crystal & space group & theory & bulk modulus B0 [GPa] & experiment \\
\hline
GaZnCuSe3 & I-42d & r2SCAN+rVV10 & 71 & - \\
Sc4SeS5 & C2/m & r²SCAN & 57 & - \\
CdSrB8O14 & Pmn21 & r²SCAN & 145 & - \\
PuB4 & P4/mbm & r²SCAN & 180 & - \\
PaPtSe & P4/nmm & r2SCAN+rVV10 & 119 & - \\
Pt9PdTi2 & P4/mmm & r²SCAN & 251 & - \\
fcc Sr & - & BLYP & 11 & bulk modulus 12 GPa (fcc) \\
GaIn3Se2S2 & Cm & HSE06+D3(BJ) & 39 & - \\